HSEsol run on hafnium cobalt nitride Hf2CoN (Cmcm), -2.4% uniaxial strain parallel to [010] finished: density of electronic states g(E) within roughly 0.2 eV on either side of the Fermi level = 0.326 states/eV per atom, strain-induced change in total energy = 7.060 meV per atom, σ (uniaxial, tension positive) = -7.186 GPa
PBEsol run on FeCoNi2 intermetallic (P4/mmm), (001)-plane biaxial strain: -2% finished: density of electronic states g(E) within roughly 0.2 eV on either side of the Fermi level = 0.718 states/eV per atom, avg. Fermi velocity vF = 3.419 10⁵ m/s, spin polarisation in the vicinity of the Fermi level = -42.46 %, maximum site-projected spin moment = 2.663 Bohr magnetons, strain-induced change in total energy = 9.413 meV per atom, avg. in-plane stress (+ = tension) = -7.701 GPa